DFT results

Ti₂GeO₆ (space group P4₂/mnm, tetragonal) was studied in r2SCAN, where its unit cell volume (18 atoms) equals 181.1 Å³.

Within r2SCAN, Ta₂B₂C (space group R3̄m, rhombohedral) is found to have a unit cell volume (hexagonal axes) of 148.5 Å³ and a number of formula units Z of 3.

Within r2SCAN, Ca₃Co₂Sn₇ (space group Cmmm, orthorhombic) is found to have a unit cell volume (Z = 2) of 575.8 Å³.

SrAg2Se2 (space group P-3m1) was studied in LDA, where its unit cell volume (Z = 1) equals 115.9 Å³ and its volume per atom equals 23.18 Å³.

ScTaC₂ (space group I4₁/amd, tetragonal) was studied in PBE, where its unit cell volume equals 186.4 Å³ and its number of atoms in the cell equals 16.

ThB12 (space group Fm-3m) was studied in r2SCAN, where its unit cell volume (52 atoms) equals 438.9 Å³.

indium gallium zinc oxide (space group R3m, rhombohedral) was studied in SevenNet-0 (machine-learned potential), where its unit cell volume (hexagonal axes, Z = 3) equals 255.3 Å³.

perovskite barium zirconium trisulfide (space group Pnma, orthorhombic) was studied in PBE, where its unit cell volume equals 505.8 Å³ and its number of formula units Z equals 4.